Within r2SCAN with HSE06 band edges, a NbC/Ga2AsSb(110) stack (remark: this method failed a lab check: a barrier's change between two contacts on one III–V crystal; this method failed a lab check: a barrier's change between two nitrides or other such compounds on Si or Ge) is found to have an n-type Schottky barrier height of 0.07 eV and a p-type Schottky barrier height of 0.34 eV.
Within r²SCAN, In4MgNi [I4/mcm, #140] is found to have an electronic DOS at the Fermi energy of 0.39 per eV per atom.
C23H16 [P21, #4] was studied in r2SCAN+rVV10, where its average QTAIM charge of C equals -0.04 e and its average QTAIM charge of H equals 0.05 e.
Within LAK, RbCaF3 [Pm-3m] is found to have a rigidity modulus μ of the isotropic aggregate of 30.6 GPa, an aggregate Young's modulus of 78.4 GPa, a Poisson's ratio of a randomly oriented polycrystal of 0.281, a stiffness matrix element C11 of 132 GPa, a stiffness matrix element C12 of 23.7 GPa and a stiffness matrix element C13 of 23.7 GPa. In experiments on RbCaF3 (Pm-3m), the shear modulus is 27.28 GPa (perovskite, 298 K, Hill average of measured single-crystal constants, ultrasonic pulse) and the Poisson's ratio is 0.27 (perovskite, 298 K, Hill average of measured single-crystal constants, ultrasonic pulse).
CaF6Ni2 [P-31m, #162] was studied in r2SCAN+U, where its valence-band effective DOS at 300 K equals 3.5e+21 cm⁻³, its VB1–VB2 splitting in the spin channel of the VBM equals 0.00 eV and its energy separation between the spin-up and spin-down valence-band maxima equals 0.01 eV.
F on O's site in Y6WO12 [R-3] (site 18f at 0.03 0.22 0.4) was studied in r2SCAN with HSE06 band edges, where its FWHM at 300 K of the luminescence from hole capture by a centre of charge 0 equals 0.66 eV.
Within r2SCAN+U+rVV10, Cl6CrRb2Sn [C2/m, #12] is found to have a volume per atom of 28.4 A^3/atom.
Holes in AgGaP2S6 [C2] was studied in HSE06 + SOC, where its thermopower S with 1e+18 carriers/cm³ at 900 K equals 744 μV/K, its thermopower S with 1e+19 carriers/cm³ at 900 K equals 546 μV/K, its thermopower S with 1e+20 carriers/cm³ at 900 K equals 349 μV/K and its thermopower S with 1e+21 carriers/cm³ at 900 K equals 163 μV/K.
La6SiAs2S3 [C2/m] was studied in r2SCAN+rVV10, where its imaginary part of the interband dielectric function at 3 eV equals 7.3 and its imaginary part of the interband dielectric function at 5 eV equals 7.0.
Within HSE, Al8GeIr2(010) [C2/m, #12] (d_slab = 7.1 Å) is found to have a calculated bandgap energy of 0.00 eV.
Within r²SCAN, the (101) surface of TbMn4Al8 [I4/mmm] (ending in half a plane of Al over Al and Mn2Al2) is found to have a work function of 4.30 eV.
Within r2SCAN shifted to the HSE06 gap, HoI3O9 [P21/c, #14] is found to have a zero-frequency electronic refractive index of 2.00, a clamped-ion dielectric permittivity ε(∞) of 4.00, a refractive index n (λ = 589 nm) of 2.05, a long-wavelength birefringence of 0.100, a birefringence (λ = 589 nm) of 0.110 and a νd of 29.
Within r2SCAN+U, Li4Mn3O8Sn [C2/m, #12] is found to have a mh at 18° to the (001) plane normal of 1.9 m_e and an effective mass of holes in the b direction of 4.6 m_e.
Ba2PdSn3 [Fmmm, #69] was studied in r²SCAN, where its unscreened Drude plasma energy equals 2.49 eV, its minimum unscreened plasma energy over polarizations equals 1.45 eV, its lowest plasmon energy equals 10.44 eV, its absorptance averaged over the solar spectrum in the opaque limit equals 56 %, its T_lum (film thickness 10 nm) equals 37 % and its hyperbolic window width equals 0.00 eV.
AlPt3 [Pm-3m, #221] (-1.6% (110) biaxial strain) was studied in HSE, where its lowest zone-center optical phonon frequency (negative if imaginary) equals 98.07 cm-1.
BeO [Pm-3n] was studied in HSE, where its calculated bandgap energy equals 7.08 eV. Experimentally, BeO (P63mc) has a band gap of 10.6 eV.